Computed values

When Ta2Ni9Ga in P4/mmm, No. 123 is calculated with r2SCAN, the mean atoms-in-molecules (AIM) charge on Ta is 1.36 e, the mean atoms-in-molecules (AIM) charge on Ni is -0.35 e and the mean atoms-in-molecules (AIM) charge on Ga is 0.38 e. We ran r2SCAN on Y2Pd5Ag in Pbam, No. 55 and found that its mean atoms-in-molecules (AIM) charge on Y is 1.72 e, its mean atoms-in-molecules (AIM) charge on Pd is -0.63 e and its mean atoms-in-molecules (AIM) charge on Ag is -0.28 e. We ran r2SCAN on LaAuZn2 in Amm2, No. 38 and found that its mean atoms-in-molecules (AIM) charge on La is 1.48 e, its mean atoms-in-molecules (AIM) charge on Au is -1.05 e and its mean atoms-in-molecules (AIM) charge on Zn is -0.22 e. We ran r2SCAN on Y17Mg11Pt8 in Pmmm, No. 47 and found that its mean atoms-in-molecules (AIM) charge on Y is 1.41 e, its mean atoms-in-molecules (AIM) charge on Mg is -0.15 e and its mean atoms-in-molecules (AIM) charge on Pt is -2.79 e. We ran r2SCAN+rVV10 on SnGeS3 in P2_1/c, No. 14 and found that its mean atoms-in-molecules (AIM) charge on Sn is 1.12 e, its mean atoms-in-molecules (AIM) charge on Ge is 1.42 e and its mean atoms-in-molecules (AIM) charge on S is -0.85 e. We ran r2SCAN on ScHfCS in P-3m1, No. 164 and found that its mean atoms-in-molecules (AIM) charge on Sc is 1.73 e, its mean atoms-in-molecules (AIM) charge on Hf is 1.92 e, its mean atoms-in-molecules (AIM) charge on C is -2.24 e and its mean atoms-in-molecules (AIM) charge on S is -1.40 e. We ran r2SCAN+rVV10 on Cs3AcPu2Se6 in C2/m, No. 12 and found that its mean atoms-in-molecules (AIM) charge on Cs is 0.77 e, its mean atoms-in-molecules (AIM) charge on Ac is 2.00 e, its mean atoms-in-molecules (AIM) charge on Pu is 1.76 e and its mean atoms-in-molecules (AIM) charge on Se is -1.31 e. We ran r2SCAN on Zr5Zn4In in P4/mmm, No. 123 and found that its mean atoms-in-molecules (AIM) charge on Zr is 1.04 e, its mean atoms-in-molecules (AIM) charge on Zn is -1.07 e and its mean atoms-in-molecules (AIM) charge on In is -0.92 e.